r²SCAN with spin–orbit coupling predicts that tetragonal Ca₂MgBiN (P4/mmm, tetragonal) (remark: The undoped crystal's own electrons and holes change the coefficient by 10 μV/K or more up to 10²⁰ per cm³ at 300 K, up to 10²⁰ at 600 K and up to 10²⁰ at 900 K, and the second set's often at heavier doping and lower temperature too. Those values hang on the overlap, and on giving electrons and holes the same relaxation time. r2SCAN can close a real gap. HSE06 gives these bands no gap) has a Seebeck coefficient along a at zero doping and T = 300 K of -7 uV/K, a Seebeck coefficient along a at zero doping and T = 600 K of -33 uV/K, a Seebeck coefficient along a at zero doping and T = 900 K of -56 uV/K, a thermoelectric power of the undoped crystal parallel to the c axis at 300 K of 60 uV/K, a thermoelectric power of the undoped crystal parallel to the c axis at 600 K of 65 uV/K and a thermoelectric power of the undoped crystal parallel to the c axis at 900 K of 68 uV/K.
r²SCAN with spin–orbit coupling predicts that CrB-type vanadium monoboride (remark: The undoped crystal's own electrons and holes change the coefficient by 10 μV/K or more up to 10²¹ per cm³ at 300 K, up to 10²¹ at 600 K and up to 10²¹ at 900 K, and the second set's often at heavier doping and lower temperature too. Those values, of which some even have their sign reversed, hang on the overlap, and on giving electrons and holes the same relaxation time. r2SCAN can close a real gap. HSE06 gives these bands no gap) has a S (undoped, 300 K) of -19 uV/K, a S (undoped, 600 K) of -31 uV/K and a S (undoped, 900 K) of -38 uV/K.
HSE06 with spin–orbit coupling gives rhombohedral thallium indium disulfide (R3̄m, rhombohedral) a S (undoped, 600 K) of -147 uV/K and a S (undoped, 900 K) of -120 uV/K.
r²SCAN with spin–orbit coupling predicts that hexagonal Ba₃(BO₃)P (P6₃/mmc, hexagonal) has a S (undoped, 900 K) of 256 uV/K.